Simulation summary

At the r²SCAN with HSE06 band edges level, v_Bi in cubic Bi12TiO20 in No. 197 (at the chemical potential limit most favorable to the defect) shows a formation energy (charge +2, Fermi level at VBM) of 2.19 eV, a formation energy (charge +1, Fermi level at VBM) of 2.76 eV, a formation energy (charge 0, Fermi level at VBM) of 3.88 eV and a formation energy (charge -3, Fermi level at VBM) of 7.35 eV.

According to SevenNet-0 (machine-learned potential), monoclinic AgCu4NiSn2 in No. 6 ((010) in-plane biaxial strain of +1%) has a volume of 15 Å^3/atom.

At the r²SCAN+rVV10 level, the (001) surface of orthorhombic cesium tungstate in No. 62 shows a surface energy of 0.3 J m-2.

According to hybrid DFT (HSE06), Al on Zr's site in 1T-ZrS2 in P-3m1 has a (1+/1-) defect level above the top of the valence band of 0.36 eV and a (1+/1-) defect level below the bottom of the conduction band of 1.31 eV.

At the DFT (r2SCAN) level, tetragonal Ti2Mn2Fe2GeSi in No. 115 shows a ρ × λ (worst axis) of 18.6 ×10⁻¹⁶ Ω m² and a spin polarization of the current of 16 %.

According to r²SCAN+rVV10, C5H8ClN3 in C2/m has a 2p orbital population per C atom (occupied states) of 2.6, a centre of gravity of the occupied C 2p states with respect to the top of the valence band of -5.68 eV, a 1s orbital population per H atom (occupied states) of 0.6, a centre of gravity of the occupied H 1s states with respect to the top of the valence band of -7.18 eV, a 2p orbital population per N atom (occupied states) of 3.9 and a centre of gravity of the occupied N 2p states with respect to the top of the valence band of -6.22 eV.

At the MACE-MPA-0 (machine-learned potential) level, trigonal BeCdHgTe3 in No. 156 shows a formation energy per atom of -0.2 eV atom⁻¹.

At the DFT (r2SCAN) level, tetragonal Al5N2P2As in No. 119 shows a volume of 16 Å^3/atom.

At the r²SCAN shifted to the HSE06 gap level, NaAlH2 in Pm shows a static refractive index n(0) of 2.40, a clamped-ion dielectric permittivity ε(∞) of 5.74, a birefringence Δn at long wavelengths of 0.940, a birefringence value (Δn) at λ = 589 nm of 4.088, an energy at which direct absorption first reaches 1 per micrometre of 1.85 eV and a calculated absorption onset relative to the band gap of 0.60 eV.

According to N12, Mg2Pd3Zn in P4/mmm has a lowest Γ-point phonon frequency excluding acoustic modes (imaginary reported as negative) of 77.24 cm-1.

At the r²SCAN+rVV10 level, triclinic C28H32CdN2O4P2S4 in No. 2 shows a volume of 11 Å^3/atom.

According to r²SCAN with HSE06 band edges, ErPt3 in contact with β-Ga2O3(001) (remark: this method failed its lab check; 4f levels left out) has a barrier height Φ_Bn of 0.08 eV and a barrier height Φ_Bp of 4.11 eV.

At the r²SCAN+U+rVV10 level, tetragonal Cs2KMn2Br7 in No. 139 shows an electron density-of-states effective mass of 0.45 m_0, a conduction-band effective DOS at 300 K of 7.6e+18 cm^-3, a gap to the next-higher conduction band in the same spin channel of 0.12 eV, a hole effective mass of 4.8 m_0, a density-of-states mass m_d* for holes of 6.9 m_0 and a N_V (300 K) of 4.5e+20 cm^-3.

According to hybrid DFT (HSE06), tetragonal ZrTiAs in No. 139 has a lowest Γ-point phonon frequency excluding acoustic modes (imaginary reported as negative) of 118.7 cm-1.

According to r²SCAN+rVV10, monoclinic Tb4OsBr4 in No. 15 has a volume of 28 Å^3/atom.

At the SevenNet-l3i5+D3(BJ) (machine-learned potential) level, monoclinic sulfur trioxide in No. 14 ((001) in-plane biaxial strain of +0.75%) shows a lowest Γ-point phonon frequency excluding acoustic modes (imaginary reported as negative) of 33.91 cm-1.

At the DFT (r2SCAN) level, V6TeSe in R-3 shows a DOS within ~0.4 eV of E_F of 0.601 states/eV per atom.

At the r²SCAN+rVV10 level, Sr5P3F in P63/mcm shows a zz component of the P electric-field-gradient tensor in its principal axis system of 1.93 ×10²¹ V/m², a η of the EFG at P of 0.64, a zz component of the F electric-field-gradient tensor in its principal axis system of 1.85 ×10²¹ V/m² and a η of the EFG at F of 0.00.

At the r²SCAN with HSE06 band edges level, Si_Al in rhombohedral aluminum carbide (Wyckoff position 6c at (0, 0, 0.13), growth conditions giving the defect its lowest formation energy) (remark: further charges may be stable) shows a formation energy (charge +1, Fermi level at VBM) of -1.16 eV and a formation energy (charge 0, Fermi level at VBM) of 0.98 eV.

According to hybrid DFT (HSE06), cubic ordered Ba0.75Sr0.25O in No. 221 has a net magnetic moment μ of 0.0 μ_B/atom.

At the DFT (r2SCAN) level, tetragonal FePt2 in No. 141 shows an iron site moment of 3.41 Bohr magnetons.

According to DFT (PBEsol), Mn substituting for Ti in TiPo in P63/mmc (1 in 18) has a ΔE_sub of 1.0 eV.

At the DFT (r2SCAN) level, trigonal ordered W0.25Mo0.75Fe2 in No. 156 (remark: metallic, and in good metals electrons carry most of the heat) shows a B/G of 1.87, a P-wave velocity V_P of 6.02 km s⁻¹, a shear sound velocity of 3.37 km s⁻¹, an average sound velocity of 3.75 km s⁻¹, a characteristic Debye temperature Θ of 475 K and a minimum phonon thermal conductivity of 1.3 W m⁻¹ K⁻¹.

At the BEEF-vdW level, a neutral N vacancy (next to 3 Ge and 1 Si) in ZrGe4SiN8 in R3m (28-atom cell, from the pure elements) shows a defect formation enthalpy ΔH_f of 2.5 eV.

According to r²SCAN+rVV10, triclinic PtC10N2H8Cl2F2 in No. 2 has a formation energy per atom of -0.3 eV atom⁻¹.

At the WC level, tetragonal LaBiAl2O6 in No. 123 shows an electron effective mass m* of 0.41 m_0.

According to hybrid DFT (HSE06), EuScGe2O7 in C2 has a calculated smallest direct band-gap energy E_g,dir of 3.54 eV.

According to r²SCAN+U, tetragonal FeMoSbO6 in No. 102 has a G of 94.7 GPa, an elastic modulus (E) of 246 GPa, a lateral contraction ratio ν of 0.30, a density of 6.03 g/cm³, a bulk modulus (K) of 202 GPa and an A^U of 0.90.

According to PBEsol+DMFT, RhPt2Al4 in R-3m has a maximum long-time d-shell magnetic moment in the paramagnetic phase of 0.000 Bohr magnetons, a largest equal-time local magnetic moment of any d shell of 1.116 Bohr magnetons and a mass enhancement factor of 1.017.

At the r²SCAN+rVV10 level, the (001) surface of triclinic zinc hexafluoroantimonate in No. 2 (F termination above F, F and Sb) shows a surface energy of 0.1 J m-2.

At the r²SCAN+rVV10 level, orthorhombic NiGe(001) on a cubic V3Sn(100) substrate shows an interfacial work of separation of 3.18 J m-2, a shortest nearest-neighbor distance across the interface of 2.44 Å and a ΔΦ (NiGe relative to V3Sn) of 0.83 eV.

At the DFT (r2SCAN) level, orthorhombic TlYZnS3 in No. 63 shows a Zn quadrupolar coupling magnitude of 12.6 MHz and a highest zero-field quadrupole resonance frequency of the Zn nuclei of 3.78 MHz.